Sc$_{4}$PdGa$_{3}$ [Pmm2] | r²SCAN | distance to the convex hull 22 meV per atom | cohesive energy E$_{c}$ 4.31 eV per atom | D(E$_{F}$) 0.60 per eV per atom | γ$_{bare}$ 11.28 mJ/(mol K²) | crystal density 5.33 g/cc
InGeTe [P3m1] | r2SCAN+rVV10, harmonic, at constant volume | r2SCAN harmonic phonon heat capacity at 298 K 73.8 J/(mol K)
Mg$_{3}$AlB$_{8}$ [P6/mmm] | GGA-PBEsol | min. optical phonon freq. at Γ (imag. as negative) 113.3 cm⁻¹ | average linear thermal expansion coefficient at 300 K 8.742 ppm/K | overall Grueneisen parameter (T = 300 K) 1.424 | heat capacity C$_{p}$ at 300 K 195.8 J/(mol K) | 298.15 K entropy 150.4 J/(mol K)
VSi [P2$_{1}$3] | r²SCAN | min. optical phonon freq. at Γ (imag. as negative) 168.1 cm⁻¹ | average linear thermal expansion coefficient at 300 K 7.303 ppm/K | overall Grueneisen parameter (T = 300 K) 1.516 | heat capacity C$_{p}$ at 300 K 43.70 J/(mol K) | 298.15 K entropy 43.52 J/(mol K)
La$_{2}$NiS$_{4}$ [Fmmm] | PBEsol+DMFT | electronic specific-heat coefficient γ 16.317 mJ/(mol K²)
La$_{4}$GeSeS$_{2}$ [P2/m] | r2SCAN+rVV10 | distance to the convex hull 15 meV per atom | cohesive energy E$_{c}$ 5.82 eV per atom | D(E$_{F}$) 0.37 per eV per atom | γ$_{bare}$ 7.04 mJ/(mol K²) | crystal density 5.84 g/cc
wurtzite ZnSe [P63mc], at 4 GPa | PET-OMAD-S (machine-learned potential) | 298.15 K entropy 71.04 J/(mol K); vs lab value: ZnSe (F-43m) at ambient pressure: standard entropy = 16.8 cal/(mol K) (298 K)
AgCuSb$_{2}$Se$_{4}$ [C2] | r2SCAN+rVV10 | distance to the convex hull 45 meV per atom | cohesive energy E$_{c}$ 3.16 eV per atom | D(E$_{F}$) 0.017 per eV per atom | γ$_{bare}$ 0.32 mJ/(mol K²) | crystal density 6.19 g/cc | heat of formation with spin-orbit effects included -0.188 eV per atom
Sc3Fe2Ru6Ni [R-3m], on the lattice of Sc3Fe2Co6Ni | PBEsol+DMFT | electronic specific-heat coefficient γ 54.62 mJ/(mol K²)
Ti2GeC MAX phase [P63/mmc] | PBEsol+DMFT | electronic specific-heat coefficient γ 5.188 mJ/(mol K²); vs lab value: Sommerfeld coefficient = 4.8 mJ/(mol K²) (MAX phase, low-temperature heat capacity)
CeNiZn [P$\bar{6}$2m] | r²SCAN | distance to the convex hull 27 meV per atom | cohesive energy E$_{c}$ 3.73 eV per atom | D(E$_{F}$) 1.06 per eV per atom | γ$_{bare}$ 7.47 mJ/(mol K²) | crystal density 8.12 g/cc
Ba2Ag5AmS6 [C2/m] | r²SCAN | distance to the convex hull 0.0 meV per atom | cohesive energy E$_{c}$ 3.91 eV per atom | D(E$_{F}$) 0.15 per eV per atom | γ$_{bare}$ 4.9 mJ/(mol K²) | crystal density 6.29 g/cc | heat of formation with spin-orbit effects included -1.175 eV per atom
amorphous TiO$_{2}$–Ta$_{2}$O$_{5}$–ZnO (78.5 mol% TiO$_{2}$, 7.5 mol% Ta$_{2}$O$_{5}$, 14 mol% ZnO) | r2SCAN+rVV10 (remark: a learned potential made the glass) | vibrational entropy S$_{vib}$ at 300 K 2.19 k_B per atom | phonon zero-point energy 72.7 meV per atom
MgV$_{5}$O$_{12}$ [P1] | r2SCAN+U | constant-volume heat capacity at 50 K 49 J/(mol K) | constant-volume heat capacity at 100 K 137 J/(mol K) | constant-volume heat capacity at 200 K 261 J/(mol K) | constant-volume heat capacity at 298 K 328 J/(mol K) | constant-volume heat capacity at 600 K 407 J/(mol K) | constant-volume heat capacity at 1000 K 432 J/(mol K)
SrAc2H4S2 [I4/mmm] | r²SCAN | S$_{vib}$ at 50 K 25.2 J/(mol K) | S$_{vib}$ at 100 K 72.0 J/(mol K) | S$_{vib}$ at 200 K 144.9 J/(mol K) | S$_{vib}$ at 298 K 200.7 J/(mol K) | S$_{vib}$ at 600 K 324.0 J/(mol K) | S$_{vib}$ at 1000 K 429.3 J/(mol K)
MgIn$_{3}$Bi$_{2}$ [I4$_{1}$/amd] | r2SCAN+rVV10 | distance to the convex hull 69 meV per atom | cohesive energy E$_{c}$ 2.51 eV per atom | D(E$_{F}$) 0.41 per eV per atom | γ$_{bare}$ 5.82 mJ/(mol K²) | crystal density 7.75 g/cc | heat of formation with spin-orbit effects included -0.019 eV per atom